Computed values

compound	space group	system	method	remark	result
rhombohedral Br1 Cu3 S3 Te1	R3m	-	DFT-r2SCAN	-	VB1–VB2 splitting 0.00 eV
monoclinic Ga6 In1 P4 Sb3	Cm	constrained to the InGa6As4Sb3 lattice	DFT-r2SCAN	-	lowest Γ-point phonon frequency excluding acoustic modes (imaginary reported as negative) 43.85 cm⁻¹
Sr2AgAu4Sb3	P-4m2	-	DFT-PBEsol	without LO-TO splitting	highest Γ-point phonon frequency 183 cm⁻¹
filled skutterudite SrRu4Sb12	-	Ge at the Sb position (Ge_Sb), 1 of 24 replaced	DFT-PBEsol	-	ΔE_sub 0.67 eV
TaRuZn	Cmcm	-	DFT-r2SCAN	-	DOS at EF with SOC 0.36 per eV per atom; cohesive energy with SOC 5.32 eV/atom
monoclinic Co1 Li4 O6 Ru1	C2	-	r2SCAN+U shifted to the HSE06 gap	-	n∞ 2.31; high-frequency dielectric constant ε∞ 5.35; refractive index n (λ = 589 nm) 2.48; static electronic birefringence 0.187; double refraction for 589 nm light 0.233; Vd 7.7
tetragonal C1 Fe1 In1 Mn2	P4/mmm	-	DFT-r2SCAN	-	log-log slope of magnetic moment versus volume 0.74; bulk modulus under hydrostatic loading 128 GPa
C16H14BN6Tl	P21	-	r2SCAN+rVV10 shifted to the HSE06 gap	-	E_onset (direct absorption, α = 1/μm) 4.03 eV; calculated offset of the absorption onset above the band gap 0.03 eV; E_onset (direct absorption, α = 10/μm) 4.08 eV; linear absorption coefficient (direct transitions, 589 nm) 0.00 per μm; ideal PCE at 0.5 μm absorber thickness (direct transitions only) 0.0 %
monoclinic HfO2	P21/c	S on O's site next to Sr on Hf's site	DFT-HSE06	S_O–Sr_Hf(+4) may not be converged	metastable transition level (4+/3+) above Ev 2.18 eV; metastable transition level (4+/3+) below Ec 3.50 eV
orthorhombic Cu1 La3 O6	Cmc21	-	DFT-r2SCAN	-	energy above the hull (EAH) 85 meV per atom; energy of cohesion 6.16 eV/atom; ρ 6.05 g/cm3
Th2Au	I4/mcm	-	DFT-r2SCAN	-	number of electrons in occupied 6d states per Th atom 3.0; EF-referenced center of mass of the occupied Th 6d partial DOS -1.60 eV; number of electrons in occupied 5f states per Th atom 0.4; EF-referenced center of mass of the occupied Th 5f partial DOS -1.26 eV; number of electrons in occupied 5d states per Au atom 9.4; EF-referenced center of mass of the occupied Au 5d partial DOS -5.36 eV
triclinic C17H18N2O2	P-1	-	r2SCAN+rVV10	-	me* (9° from [100]) 0.80 m0; conduction-band effective mass at 15° from the c axis 4.2 m0; electron effective mass m* parallel to the reciprocal axis b* 11 m0
orthorhombic Cu4 O3 Sr1	Pbcn	-	DFT-r2SCAN	-	ρ 5.81 g/cm3; energy relative to competing phases 37 meV per atom; energy of cohesion 4.36 eV/atom
hexagonal Sc1 Ti5	P-62m	-	DFT-HSE06	-	average volume per atom 18.2 A^3/atom
rhombohedral Hg1 Pb3 S3 Se1	R3m	-	DFT (LDA)	-	heat of formation -0.47 eV/atom
KTlTcBr6	P-31c	-	r2SCAN+rVV10 shifted to the HSE06 gap	-	calculated offset of the absorption onset above the band gap 0.20 eV; E_onset (direct absorption, α = 10/μm) 2.52 eV; linear absorption coefficient (direct transitions, 589 nm) 0.00 per μm; ideal PCE at 0.5 μm absorber thickness (direct transitions only) 13.5 %